First-principles data

At the r2SCAN+rVV10 level, Ga₂SbTe₄Cl₇ (space group P2₁/c, #14) shows a cell volume V of 1727 Å³ and a number of formula units Z of 4.